Q: What does revPBE give for BiAlSb2 (P-4m2)?
A: The volume of the unit cell is 150.2 Å³ and the number of atoms in the cell is 4.

Q: What does PET-OMAD-S (machine-learned potential) give for Zr3NbC4 (R-3m)?
A: The volume of the unit cell (hexagonal axes, 24 atoms) is 293.5 Å³.